{"formula": "BeCrO4 (beryllium chromate)", "sg": "No. 82", "case": "(100)-oriented surface", "xc": "r2SCAN+rVV10", "surface ionisation energy I at the semilocal level [eV]": 9.17, "surface EA (semi-local DFT) [eV]": 6.23}
{"formula": "Co2HfAl", "sg": "Fm-3m", "xc": "r2SCAN meta-GGA", "position of the reflectivity dip [nm]": 550, "reflectance at the dip minimum [%]": 43}
{"formula": "Co4Ga", "sg": "I4/m", "xc": "DFT (PBEsol)", "majority-spin plasma energy [eV]": 4.6, "density of states at the Fermi energy in the majority spin channel [per eV per atom]": 0.22, "e–ph coupling parameter λ_maj of majority-spin electrons": 0.14, "majority-spin transport electron-phonon coupling constant": 0.16, "Drude plasma energy ħω_p in the minority-spin channel [eV]": 2.3, "minority-spin DOS at EF [per eV per atom]": 1.35}
{"formula": "polar orthorhombic hafnia-type ZrO2 (110)/Ni (111) interface", "xc": "r2SCAN+rVV10 with HSE06 band edges", "Schottky barrier to the conduction band [eV]": 2.26, "experimental value": "Ni on ZrO2 (cubic): Schottky barrier for electrons 2.04 eV (single crystal, (001) face, yttria-stabilised, about 0.5 monolayer Al at interface, from gap 5.80 eV minus hole barrier, XPS)"}